First-principles data

zinc-blende InP (space group F-43m)
functional: DFT-PBE
volume of the conventional unit cell (Z = 4): 211.6 Å³

Pt₅Mo (space group Cmmm)
functional: SevenNet-0 (machine-learned potential)
unit cell volume: 188.3 Å³
number of formula units Z: 2

Ta2MoSe4Te2 (space group P-6m2)
functional: r²SCAN+rVV10
unit cell volume: 216.6 Å³
number of atoms in the cell: 9

1T-PtS2 (space group P-3m1)
functional: DFT-r2SCAN
unit cell volume: 61.11 Å³
number of formula units Z: 1
volume per atom: 20.37 Å³